DFT results

Crystal & Space group & Functional & Remark & Result \\
\hline
AsGa2P & P-4m2 & PBE+D4 & - & cell volume (8 atoms) 170.6 Å³ \\
Br4LiMn & I-4 & r²SCAN+U & - & volume of the conventional unit cell 377.2 Å³; number of formula units Z 2; volume per atom 31.43 Å³ \\
Mg2Zn2SnPbO8 & C2/m & HSE06 & - & cell volume V (28 atoms) 330.9 Å³ \\
Hg2STe3Zn2 & Pm & PBEsol+D3 & - & volume of the unit cell 227.3 Å³; number of atoms in the cell 8 \\
Sr2TiSnO6 & C2/m & HISS & - & unit cell volume (Z = 2) 246.1 Å³ \\
AuSc2Zn & Fm-3m & r2SCAN & - & unit cell volume (Z = 4) 303.2 Å³ \\
P & Cmce & r²SCAN+D3(BJ) & doubtful: it relaxed to a cell whose proportions differ from the given one's by over 8% & conventional cell volume 154.9 Å³; number of atoms in the cell 8 \\
OTi3 & P312 & CHGNet 0.3.0 (machine-learned potential) & - & cell volume 328.6 Å³; number of formula units Z 6; volume per atom 13.69 Å³ \\
B3 OZn & - & PET-OMat-S (machine-learned potential) & - & unit cell volume 99.17 Å³; number of formula units Z 4 \\
L21 MnRh2Sn & - & PBE & - & unit cell volume 249.3 Å³; number of formula units Z 4 \\
C8H4N2Se2 & P21/c & HSE06+D3 & - & cell volume V (Z = 2) 411.8 Å³ \\
O4SbY & P4/nbm & r2SCAN & - & unit cell volume (Z = 2) 149.3 Å³ \\
Lu5O12Re2 & C2/m & r2SCAN & - & volume of the unit cell 474.2 Å³; number of formula units Z 2 \\
As4PaThY & I212121 & r²SCAN+rVV10 & - & volume of the unit cell 653.5 Å³; number of atoms in the cell 28 \\
hcp Zr & - & HSEsol & - & cell volume (2 atoms) 45.76 Å³ \\
Al3Ir4Ti & I4/mmm & r2SCAN & - & unit-cell volume (16 atoms) 221.8 Å³ \\
HfMo2N4V & P3m1 & SevenNet-0 (machine-learned potential) & - & volume of the conventional unit cell (8 atoms) 82.34 Å³; volume per atom 10.29 Å³ \\
ReS8Sn2Ta & Pmm2 & r²SCAN+D3(BJ) & - & cell volume (12 atoms) 250.9 Å³ \\
C2Mo2V & R-3m & PET-OMat-S (machine-learned potential) & - & volume of the unit cell (hexagonal axes) 167.0 Å³; number of formula units Z 3 \\
NTa & I41md & PBE & - & volume of the conventional unit cell (8 atoms) 87.41 Å³ \\
InNb6N3 & P63/mmc & r2SCAN & - & unit cell volume (20 atoms) 287.6 Å³; volume per atom 14.38 Å³ \\
Cu2GeSe3 & P1 & r2SCAN & - & cell volume V (Z = 3) 390.6 Å³; volume per atom 21.70 Å³ \\
GePb & F-43m & r2SCAN & - & cell volume V 255.2 Å³; number of formula units Z 4; volume per atom 31.90 Å³ \\
HfNF & P21/m & r2SCAN & - & volume of the unit cell 74.70 Å³; number of atoms in the cell 6 \\
beta-cristobalite O2Si & I-42d & BKS (force field) & - & unit cell volume (12 atoms) 203.0 Å³ \\
rock-salt CaSe & - & SevenNet-0 (machine-learned potential) & - & cell volume V 212.1 Å³; number of atoms in the cell 8 \\
InGa5AlAs7 & R3m & PBEsol & - & unit cell volume (hexagonal axes) 984.6 Å³; number of atoms in the cell 42 \\
BaSr2SnN & P4/mmm & r²SCAN-L & - & unit cell volume (Z = 1) 150.6 Å³ \\
PtRuZnZr & F-43m & HSE06 & - & unit cell volume 250.8 Å³; number of atoms in the cell 16 \\
RuAsPo & P21/c & r2SCAN & - & volume of the unit cell 254.6 Å³; number of formula units Z 4 \\
Eu2In6Cd & P-3m1 & HSE06 & - & cell volume (9 atoms) 248.6 Å³ \\
Cu3Ga2Ni6Si & Immm & r2SCAN & - & cell volume 266.9 Å³; number of atoms in the cell 24 \\